compound & symmetry & functional & unit-cell volume (Z = 1) [Å³] & volume per atom [Å³] \\
\hline
hexagonal Zr3CoNiPtAl3 & No. 174 & r2SCAN & 147.6 & 16.40 \\